Simulation summary

crystal & space group & theory & result \\
\hline
In5P2Sb3 & I-4m2 & r2SCAN & cell volume 623.8 Å³; number of formula units Z 2 \\
AuOBr & C2/c & r2SCAN+D4 & cell volume 509.8 Å³; number of atoms in the cell 24; volume per atom 21.24 Å³ \\